{"formula": "Fe3CrV2(PO4)6", "sg": "P1, #1", "xc": "r²SCAN+U", "effective hole mass 18° away from the [10−1] direction [m_e]": 11, "effective hole mass 13° away from the [01−1] direction [m_e]": 24, "effective hole mass 8° away from the [111] direction [m_e]": 38}
{"formula": "C16H8O8Th", "sg": "C2/c, #15", "xc": "r²SCAN+rVV10", "effective mass of holes at 2° to the c-axis [m_e]": 1.3, "hole effective mass along b [m_e]": 22, "hole effective mass at 2° from the a* axis [m_e]": 25}
{"formula": "CdZnSeS", "sg": "R3m, #160", "xc": "r²SCAN", "in-plane (ab) hole effective mass [m_e]": 0.53, "c-axis hole effective mass [m_e]": 3.0}
{"formula": "CsTl2Br2Cl", "sg": "I4/mmm, #139", "xc": "r²SCAN+rVV10", "in-plane (ab) hole effective mass [m_e]": 0.48, "c-axis hole effective mass [m_e]": 6.9}